tetragonal SnYOSe2 (P4/nmm)
functional: r²SCAN+rVV10
PDOS(EF) of yttrium 4d orbitals per eV per atom of Y: 0.008
PDOS(EF) of tin 5s orbitals per eV per atom of Sn: 0.15
PDOS(EF) of tin 5p orbitals per eV per atom of Sn: 0.13
PDOS(EF) of oxygen 2p orbitals per eV per atom of O: 0.009
PDOS(EF) of selenium 4p orbitals per eV per atom of Se: 0.13